Compound & Space group & Case & experiment & Method & Remark & Result \\
\hline
HfPt$_{2}$Cu & I4/mmm, no. 139 & - & - & r2SCAN & metallic, and in good metals electrons carry most of the heat & electronic thermal conductivity LσT at room temperature (Wiedemann–Franz) 77 W m⁻¹ K⁻¹; B/G 2.60; longitudinal sound velocity v$_{L}$ 4.39 km s⁻¹; transverse wave speed c$_{T}$ 2.21 km s⁻¹; Debye sound velocity v$_{D}$ 2.48 km s⁻¹; T$_{D}$ 297 K; glass limit of κ$_{lat}$ 0.79 W m⁻¹ K⁻¹ \\
HfAu$_{2}$Zn$_{8}$ & Immm, no. 71 & - & - & r2SCAN & - & R(450 nm) 63 %; R(550 nm) 63 %; R(633 nm) 62 %; R(650 nm) 63 % \\
Ni$_{3}$In$_{2}$Bi & P6/mmm, no. 191 & - & - & r2SCAN & - & N(E) within ~0.2 eV of E$_{F}$ 0.678 states/eV per atom \\
Pd3Ga2 & I4/mmm & - & - & r2SCAN & - & σ$_{abs}$/V for a small spherical nanoparticle in water at λ = 400–700 nm 30 μm²/μm³; σ$_{abs}$/V for a small spherical nanoparticle in water at λ = 700–1350 nm 3.6 μm²/μm³ \\
Hf$_{2}$Mn$_{3}$Si & C2/m, no. 12 & - & - & r2SCAN & - & magnetization 0.21 T; spin polarization at the Fermi level -15 % \\
Fr$_{4}$PdSi$_{2}$O$_{7}$ & P$\bar{1}$, no. 2 & - & - & r²SCAN+SOC & - & VB spin splitting 0.00 meV; linear-in-k valence-band spin-splitting parameter 0.00 eV Å; spin splitting Δ$_{CB}$ 0.00 meV; conduction-band spin-splitting coefficient α 0.00 eV Å \\
IST (In$_{3}$SbTe$_{2}$) & Immm, no. 71 & - & - & r²SCAN+rVV10 & - & 11 component of the elastic stiffness tensor in Voigt notation 87.7 GPa; 12 component of the elastic stiffness tensor in Voigt notation 26.5 GPa; 13 component of the elastic stiffness tensor in Voigt notation 43.9 GPa; 22 component of the elastic stiffness tensor in Voigt notation 111 GPa; 23 component of the elastic stiffness tensor in Voigt notation 29.1 GPa; 33 component of the elastic stiffness tensor in Voigt notation 84.7 GPa \\
BaLa$_{3}$Mn$_{4}$O$_{12}$ & Pmm2, no. 25 & - & - & HSE06 & - & max. abs. magnetic moment per Mn atom (within atomic spheres) 3.35 Bohr magnetons \\
LaBiGa$_{2}$O$_{6}$ & Imm2, no. 44 & on the lattice of LaBiAl2O6 & - & RS-DDH+SOC & - & computed band gap 3.8 eV \\
Mg2ZnGa & P21/m & - & - & r2SCAN & - & CIE 1976 lightness 89; redness (a*) 2; b* -3; colour coordinate C* (CIELAB) 4 \\
LiInZrBr$_{6}$ & P$\bar{3}$1c, no. 163 & - & - & r²SCAN+rVV10 shifted to the HSE06 gap & - & computed absorption onset energy minus bandgap 0.36 eV; energy at which direct absorption first reaches 10 per micrometre 2.61 eV; coefficient of direct absorption for 589 nm light 0.00 per μm; limiting efficiency of a 0.5-micrometre-thick solar cell based on the direct absorption spectrum 11.3 % \\
L12 Zr$_{3}$Al & - & - & - & r2SCAN & - & reflectance dip wavelength 620 nm; reflectance at the local minimum of the reflection spectrum 52 % \\
CsDyS$_{2}$ & R$\bar{3}$m, no. 166 & at 600 K & - & r²SCAN+rVV10 & - & median mean free path of heat carriers 13 nm; median group speed of heat-conducting phonon modes 2.0 km s⁻¹; κ-weighted median phonon relaxation time 5.5 ps \\
ZrCoAs & F-43m & - & - & r2SCAN & - & 11 component of the elastic stiffness tensor in Voigt notation 298 GPa; 12 component of the elastic stiffness tensor in Voigt notation 95.8 GPa; 44 component of the elastic stiffness tensor in Voigt notation 83.0 GPa \\
Mg$_{3}$SeS$_{2}$ & Immm, no. 71 & vanadium-for-Mg substitution, site 4i at 0 0 0.33 & - & r²SCAN with HSE06 band edges & - & (2+/+) charge transition level above the VBM 0.15 eV; (2+/+) charge transition level below the CBM 3.07 eV; (+/0) charge transition level above the VBM 1.11 eV; donor ionization energy (+/0) 2.11 eV \\
β-manganese dioxide & P4$_{2}$/mnm, no. 136 & - & density 5.026 g/cm³ (rutile), cohesive energy 4.4716 eV per atom (tetragonal, 0 K) & r2SCAN & - & calculated density 5.25 g/cc; cohesive energy of the solid 4.98 eV atom⁻¹ \\